Task: estimate the SevenNet-l3i5 (machine-learned potential) result for HfTiZr2Co2Si4 [C222].
Answer: unit cell volume 319.8 Å³ and number of formula units Z 2

Q: What does GFN1-xTB (tight binding) give for MoPtS4 [C2/m] (remark: doubtful: it relaxed to a cell whose proportions differ from the given one's by over 8%)?
A: The unit cell volume (Z = 2) is 208.3 Å³ and the volume per atom is 17.36 Å³.

Q: What does r2SCAN give for WMnB [P4/m]?
A: The unit-cell volume (Z = 4) is 133.1 Å³.

Q: What does r²SCAN+rVV10 give for Na2Sn3ON2 [Cm]?
A: The unit cell volume (Z = 2) is 304.8 Å³ and the volume per atom is 19.05 Å³.

Q: What does r2SCAN give for KAg3Se2 [P-3m1]?
A: The unit-cell volume (6 atoms) is 178.9 Å³.

Task: estimate the LDA result for GeSi3 [P-6m2].
Answer: volume of the unit cell 160.4 Å³ and number of atoms in the cell 8

Task: estimate the PW91 result for wurtzite MgTe.
Answer: unit cell volume 140.1 Å³ and number of atoms in the cell 4

Q: What does PBEsol give for CdHg2S3 [Imm2]?
A: The volume of the conventional unit cell (Z = 2) is 303.4 Å³.

Q: What does r²SCAN+rVV10 give for CsRbC2O4 [P2_1/c]?
A: The volume of the conventional unit cell is 555.5 Å³ and the number of formula units Z is 4.

Q: What does PBEsol give for tetragonal LaOF?
A: The volume of the unit cell is 95.11 Å³ and the number of atoms in the cell is 6.

Q: What does SevenNet-0 (machine-learned potential) give for Mg2Zn4S3Se3 [P2/m]?
A: The cell volume V is 223.3 Å³ and the number of formula units Z is 1.

Task: estimate the r2SCAN result for NaCaPd6 [P63/mmc].
Answer: cell volume (16 atoms) 264.0 Å³

Q: What does PBEsol give for ordered In0.25Ga0.375Al0.375Sb [P3m1]?
A: The unit cell volume (16 atoms) is 485.6 Å³ and the volume per atom is 30.35 Å³.

Task: estimate the PBEsol result for PdIn2 [I4/mcm].
Answer: unit-cell volume (Z = 4) 240.2 Å³ and volume per atom 20.02 Å³

Q: What does r2SCAN give for Ni6Cu2C [Fm-3m]?
A: The volume of the unit cell (36 atoms) is 368.7 Å³ and the volume per atom is 10.24 Å³.

Task: estimate the mBEEF result for TiZrB4 [P6/mmm].
Answer: unit cell volume 55.81 Å³, number of formula units Z 1 and volume per atom 9.302 Å³

Q: What does r2SCAN give for In2BNAs2 [P3m1]?
A: The unit cell volume is 114.3 Å³, the number of formula units Z is 1 and the volume per atom is 19.05 Å³.

Task: estimate the rVV10 result for IF5 [Cmc2_1].
Answer: cell volume 385.1 Å³, number of atoms in the cell 24 and volume per atom 16.05 Å³

Q: What does HISS+SOC give for Sn4S3Se [Pmmm]?
A: The volume of the unit cell is 200.1 Å³, the number of formula units Z is 1 and the volume per atom is 25.02 Å³.

Q: What does PBEsol give for ordered HfSSe0.25Te0.75 [R3m]?
A: The conventional cell volume (hexagonal axes, 36 atoms) is 928.6 Å³.

Q: What does MACE-MPA-0 (a learned potential that was trained on PBE), at its own relaxed structure and not DFT's give for rock-salt EuO?
A: The unit-cell volume is 131.3 Å³, the number of atoms in the cell is 8 and the volume per atom is 16.41 Å³.

Task: estimate the PBEsol result for ordered Ga0.75Al0.25Sb0.5P0.5 [Cmm2].
Answer: cell volume V (16 atoms) 386.7 Å³ and volume per atom 24.17 Å³

Task: estimate the r2SCAN result for Ti3VO8 [C222].
Answer: conventional cell volume 271.7 Å³, number of formula units Z 2 and volume per atom 11.32 Å³

Task: estimate the WC result for Li2S [P6_3/mmc].
Answer: volume of the unit cell (Z = 2) 83.97 Å³